1. α-quartz SiO$_2$, -1% biaxial strain in the (0001) plane: PBEsol lowest zone-center optical phonon frequency (negative if imaginary) 125.1 cm^-1, Tr(κ$_L$)/3 at 300 K 5.927 W m⁻¹ K⁻¹, κ$_L$ perpendicular to c at 300 K 4.527 W m⁻¹ K⁻¹, lattice thermal conductivity parallel to c (300 K) 8.728 W m⁻¹ K⁻¹, isotropic average of the lattice thermal conductivity tensor at 300 K in the absence of isotopic disorder 5.940 W m⁻¹ K⁻¹ [measured: unstrained SiO2 (low quartz, P3121): thermal conductivity = 6 W/(m K) (single crystal, in the basal plane, 298 K); unstrained SiO2 (quartz, P3121): thermal conductivity = 7.8 W/(m K) (laboratory mineral value), thermal conductivity = 12 W/(m K) (along c, 323 K)]
2. La2 O7 Ti2 in Cmc2$_1$, -1% biaxial strain in the (010) plane: SevenNet-l3i5+D3(BJ) (machine-learned potential) lowest zone-center optical phonon frequency (negative if imaginary) 37.92 cm^-1
3. Li3Sb in Fm-3m, -0.8% biaxial strain in the (001) plane: PBEsol lowest zone-center optical phonon frequency (negative if imaginary) 174.0 cm^-1
4. C1 Hf1 Mo1 Ti1 in P6$_3$mc: MACE-MPA-0 (machine-learned potential) lowest zone-center optical phonon frequency (negative if imaginary) -42.02 cm^-1